Within PBEsol+DMFT, TiW3 [#12] is found to have a Sommerfeld coefficient of 7.496 mJ/(mol K²).